Calculated properties

KScSe2 [R-3m]
functional: r2SCAN+D3(BJ)-ATM
remark: without LO-TO splitting
highest optical phonon frequency at Γ: 283 cm^-1